La6Pt5Au in C2/m, monoclinic by r2SCAN => states at the Fermi level 0.51 per eV per atom
Nb3Ge in P4_2/n, tetragonal by r2SCAN => states at the Fermi level 0.60 per eV per atom
YScZn10 in Pmmm by r2SCAN => states at the Fermi level 0.30 per eV per atom
Cr3Rh3Ir2 in Immm, orthorhombic by r2SCAN => states at the Fermi level 0.81 per eV per atom
Zr2PdZn3 in Fmmm by r2SCAN => states at the Fermi level 0.51 per eV per atom
PdPt4Au2 in Cmmm, orthorhombic by r2SCAN => states at the Fermi level 1.15 per eV per atom
La2RuCu in Fm-3m, cubic by r2SCAN => states at the Fermi level 0.66 per eV per atom
La7GeBi2N2 in I4/mmm, tetragonal by r2SCAN+rVV10 => states at the Fermi level 0.75 per eV per atom
Sr2Au4ZnSi3 in P-4m2, tetragonal by r2SCAN => states at the Fermi level 0.40 per eV per atom
Ti3Ni12Si in P4/mmm, tetragonal by r2SCAN => states at the Fermi level 0.11 per eV per atom
La2Ge5 in Cmmm, orthorhombic by r2SCAN => states at the Fermi level 0.29 per eV per atom
CaLaGa in P63/mmc by r2SCAN => states at the Fermi level 0.11 per eV per atom
Ca2RhAl in R3m, rhombohedral by r2SCAN+rVV10 => states at the Fermi level 0.61 per eV per atom
Sc4CoIr2Zn in R-3m, rhombohedral by r2SCAN => states at the Fermi level 0.38 per eV per atom
Nb2MoSn in P4_2/mmc, tetragonal by r2SCAN => states at the Fermi level 0.46 per eV per atom
SrAu10Al2 in Fmmm, orthorhombic by r2SCAN => states at the Fermi level 0.26 per eV per atom